compound, space group, method, result
LiPbAlAs2, Pmmm, DFT (LDA), conventional cell volume 121.5 Å³; number of formula units Z 1
Ag₂LiGaF₆ (silver lithium gallium fluoride), "Fm-3m, no. 225", DFT-r2SCAN, unit cell volume 461.8 Å³; number of formula units Z 4
Rb₂SrF₂I₂, "I4/mmm, no. 139", DFT-r2SCAN, cell volume V 449.0 Å³; number of formula units Z 2
Ba₄ICl₇, "Pm, no. 6", r2SCAN+SOC, unit cell volume (12 atoms) 373.0 Å³